crystal  symmetry  system  theory  remark  E$_{surf}$ [J/m²]
β-calcium orthosilicate  -  (001) slab, top layer CaO, then O  DFT-r2SCAN  -  0.99
orthorhombic perovskite yttrium orthoscandate  -  (001) slab, top layer 2 O, then O  DFT-r2SCAN  -  1.52
NbSn$_2$  I4/mmm, #139  (100) slab, 3.6 Å thick  r²SCAN+SOC  doubtful: it includes the strain energy of another functional's geometry  1.27
Cu$_2$Be$_{13}$Te$_{14}$  P222$_1$, #17  (071) slab  r²SCAN+rVV10  -  0.57
MgBeSe2  P3m1  (11-20) surface, 5.8 Å film  SevenNet-l3i5 (machine-learned potential)  -  0.30
zirconium dialuminide (ZrAl$_2$)  Cmmm, #65  (511) slab  DFT-r2SCAN  -  1.77
Pt$_6$AuZn$_5$  Immm, #71  (100) slab  DFT-r2SCAN  -  1.70
tungsten diboride (WB$_2$)  Pmmn, #59  (010) slab  DFT-r2SCAN  -  3.36
SrNi$_2$(PO$_4$)$_2$·2H$_2$O  C2/m, #12  (001) slab  r²SCAN+U  -  0.63
V$_3$Mo$_2$Cr$_4$  P-3m1, #164  (10-10) slab, 10.8 Å thick  N12  doubtful: it includes the strain energy of another functional's geometry  3.49
Ba$_2$SnTe$_3$  C2/c, #15  (001) slab, 4.5 Å thick  WC  doubtful: it includes the strain energy of another functional's geometry  0.47
C$_6$H$_5$O$_4$N$_3$  P-1, #2  (001) slab  r²SCAN+rVV10  -  0.18
Ta$_4$MnAl$_7$  R-3m, #166  (11-23) slab  DFT-r2SCAN  -  2.09
Cd$_2$Sn$_2$Sb$_3$As  C2, #5  (110) slab  RPBE  -  0.29
Ti4MoN4  I4/m  (100) surface, 9.9 Å film  DFT-HSE06  doubtful: it includes the strain energy of another functional's geometry  2.45
Ca$_2$ZnO$_3$  Cmc2$_1$, #36  (310) slab  DFT-r2SCAN  -  0.80
V$_2$AlB$_6$  P6/mmm, #191  (0001) slab  DFT-r2SCAN  -  1.44
AlBN$_2$  Pc, #7  (010) slab, 11.3 Å thick  DFT-HSE06  -  2.35
YAgIn2  Cmcm  (041) surface  DFT-r2SCAN  -  0.88
Au3Ag2  P4/m  (110) surface, 4.5 Å film  DFT-r2SCAN  -  1.12
Cd$_{31}$Be$_7$Ga$_2$S$_{40}$  P1, #1  (011) slab  DFT-r2SCAN  -  0.58
Ni$_2$Sn  P6$_3$/mmc, #194  (10-10) slab, nonmagnetic calculation  r²SCAN+rVV10  perhaps lowered by a distortion  1.60
Si$_2$NCl$_5$  P2$_1$/c, #14  (001) slab, top layer Cl, then Cl, Cl, Si and N  r²SCAN+rVV10  -  0.10
MnGa14SnAs16  I-42m  (312) surface  DFT-r2SCAN  perhaps lowered by a distortion  0.90